Task: estimate the LDA result for BiSb7Te3Se3 [Cm].
Answer: unit cell volume (Z = 2) 816.8 Å³

Q: What does MACE-MPA-0 (machine-learned potential) give for CuAl2-type BMo<sub>2</sub>?
A: The unit cell volume (12 atoms) is 144.3 Å³.